Simulation summary

[DFT (r2SCAN)] Pt₂LaSb₂(001) surface (P2₁/m, no. 11), outermost layer Pt, subsurface 2 Sb: work function φ = 4.7 eV
[DFT (r2SCAN)] Ti2VAl (Cmcm), (001) surface: work function φ = 4.5 eV
[DFT (r2SCAN)] CoSn2 (I4/mcm), (312) surface: work function φ = 4.4 eV
[DFT (r2SCAN)] Zn₄HfMg(101̄0) surface (P6/mmm, no. 191), outermost layer 2 Zn, subsurface MgHf: work function φ = 4.5 eV
[DFT (r2SCAN)] Ag₂CuTi(201) surface (Pmmn, no. 59): work function φ = 4.4 eV
[DFT (r2SCAN)] Co₃NiBaO₈(101̄1) surface (R3̄m, no. 166), outermost layer 2 O, subsurface BaCo₂: work function φ = 5.5 eV
[DFT (r2SCAN)] BiSc₄Se₂(130) surface (Cmcm, no. 63): work function φ = 3.3 eV
[DFT (r2SCAN)] B19 PtNb(100) surface, outermost layer PtNb, subsurface PtNb: work function φ = 4.7 eV
[DFT (r2SCAN)] ordered W₀.₂₅Mo₀.₇₅(201̄) surface (C2/m, no. 12), outermost layer Mo, subsurface Mo, W, Mo, Mo, Mo, Mo, W and W: work function φ = 3.8 eV
[DFT (r2SCAN)] BeMgSi(210) surface (F4̄3m, no. 216): work function φ = 4.1 eV
[DFT (r2SCAN)] shandite Sn₂Rh₃S₂(0001) surface (R3̄m, no. 166), outermost layer Sn, subsurface S: work function φ = 4.4 eV
[DFT (r2SCAN)] Ni2In-type InCu₂(112̄3) surface, outermost layer half a layer of CuIn, subsurface Cu: work function φ = 4.3 eV
[DFT (r2SCAN)] Pt₂Ge(111) surface (I4/mmm, no. 139): work function φ = 5.0 eV
[DFT (r2SCAN)] Ta₃Hf₂LiP₆(101̄2) surface (P6₃/mcm, no. 193): work function φ = 4.1 eV
[r²SCAN+rVV10] chalcopyrite-type CuPN₂(102) surface: work function φ = 5.5 eV
[DFT (r2SCAN)] PdCo₂Ti₂(100) surface (P4/mbm, no. 127), 10.1 Å film: work function φ = 4.0 eV